Simulation summary

| compound | symmetry | theory | result |
|---|---|---|---|
| La2Mg4RhAg | Amm2, no. 38 | r2SCAN | unscreened plasma energy of free electrons 3.00 eV; least unscreened plasma energy over polarisations 2.14 eV; lowest plasmon 10.99 eV; plasmonic quality −ε1/ε2 at 633 nm 0.30; sunlight absorbed by an opaque piece 39 %; daylight through a 10 nm film 26 % |
| ScGaAl2O6 | P-3m1, no. 164 | PBEsol | energy of formation -2.93 eV per atom |